Compound & Symmetry & Method & Result \\
\hline
BF$_{4}$Tl & Pnma, #62 & r2SCAN+rVV10 & volume of the conventional unit cell 353.5 Å³; number of formula units Z 4 \\
CoAg & R-3m & PBEsol & cell volume V (hexagonal axes, 6 atoms) 82.27 Å³; volume per atom 13.71 Å³ \\